We ran PET-OMAD-S (machine-learned potential) on cinnabar mercury telluride (+1% isotropic strain within the (11-20) plane) and found that its strain energy per atom is 0.892 meV per atom and its average in-plane normal stress (+ tensile, − compressive) is 0.498 GPa.

We ran r2SCAN+rVV10 on BaAu2GeS4 (I222) (at 300 K) and found that its ω at 50% κ<sub>ph</sub> accumulation (100 nm grains) is 34 1/cm and its ω at 90% κ<sub>ph</sub> accumulation (100 nm grains) is 73 1/cm.

We ran the study of adsorption in the RPA (on RPBE's orbitals and structures) on a (0001)-oriented surface of rhombohedral ZrTa<sub>2</sub>C<sub>2</sub> (zirconium tantalum carbide) (#166) (sites: 2) and found that its RPA site-preference energy of CO (top minus best other site) is 0.64 eV.

We ran DFT-r2SCAN on monoclinic CuGeTeO<sub>6</sub> (#15) and found that its elastic stiffness C11 is 299 GPa, its elastic stiffness C12 is 146 GPa, its elastic stiffness C13 is 53.0 GPa, its elastic stiffness C22 is 293 GPa, its elastic stiffness C23 is 45.7 GPa and its elastic stiffness C33 is 157 GPa.

We ran DFT (LDA) on Pb3SnSe4 (R-3m) (-2% biaxial strain in the (0001) plane) and found that its theoretical band gap E<sub>g</sub> is 0.00 eV.

When TiSnNbO6 (P-31c) is calculated with r2SCAN+U, the root-mean-square displacement of titanium along the c axis at 298 K is 0.076 Å, the √⟨u_⊥c²⟩ of Ti at 298 K is 0.064 Å, the root-mean-square displacement of tin along the c axis at 298 K is 0.059 Å, the √⟨u_⊥c²⟩ of Sn at 298 K is 0.062 Å, the root-mean-square displacement of niobium along the c axis at 298 K is 0.071 Å and the √⟨u_⊥c²⟩ of Nb at 298 K is 0.059 Å.

When cubic ZrO2 (Fm-3m) is calculated with DFT-r2SCAN, the relative energy of the rutile phase is 6 meV per atom.

When monoclinic Pb<sub>2</sub>TeSe<sub>6</sub> (#12) is calculated with OFR2 (remark: doubtful: it includes the strain energy of another functional's geometry), the heat of formation is -0.17 eV atom⁻¹.

When rhombohedral Li<sub>2</sub>PbMnCl<sub>6</sub> (lithium lead manganese chloride) (#148) is calculated with r2SCAN+rVV10, the cell volume per atom is 23.5 A^3/atom.

When Cu3PSe4 (P-43m) is calculated with r2SCAN+rVV10, the mass density is 5.52 g cm⁻³, the energy above the lowest-energy combination of other phases is 35 meV per atom, the energy of cohesion is 3.50 eV atom⁻¹ and the DOS at the Fermi level is 0.24 per eV per atom.

We ran DFT-r2SCAN on tetragonal TiNi<sub>12</sub>Ge<sub>3</sub> (titanium nickel germanide) (#123) and found that its G-modulus is 95.1 GPa, its E-modulus is 248 GPa, its Poisson ratio is 0.31, its mass density is 9.06 g cm⁻³, its bulk modulus (K) is 215 GPa and its universal anisotropy index A^U is 0.60.

When hexagonal W-Rh compound WRh<sub>5</sub> (#189) is calculated with PET-OMAD-S (machine-learned potential), the lowest Γ-point phonon frequency excluding acoustic modes (imaginary reported as negative) is 137.8 1/cm.